According to HSE06, LiLuS$_2$ (R$\bar{3}$m) (-4.5% biaxial strain parallel to (0001), zero out-of-plane strain) has a calculated direct band gap of 3.862 eV, a reciprocal of the direction-averaged inverse hole effective mass of 0.495 m0, a strain energy E$_s$ of 43.08 meV per atom and a mean in-plane normal stress in the tension-positive convention of -8.654 GPa.
According to r2SCAN, TiNb6Mo (Cmmm) has a V$_{zz}$(Ti) of -0.85 ×10²¹ V/m², a Ti-site field-gradient asymmetry parameter of 0.70, a magnitude of e²qQ/h at the Ti site of 5.09 MHz, a Ti NQR frequency ν$_{NQR}$ (highest line) of 1.03 MHz, a V$_{zz}$(Mo) of 0.91 ×10²¹ V/m² and a Mo-site field-gradient asymmetry parameter of 0.88.
At the r2SCAN level, Ca$_4$RuO$_6$ (R$\bar{3}$c) (at T = 600 K) shows a median mean free path of heat carriers of 9.0 nm, a median speed of heat-carrying phonons of 3.4 km/s and a median phonon lifetime (heat-carrying modes) of 2.1 ps.
According to HSE06, AgInTe2O8 (C2/m) (+3% biaxial strain in the (001) plane, other dimensions held) has a min. optical phonon freq. at Γ (imag. as negative) of 32.64 1/cm.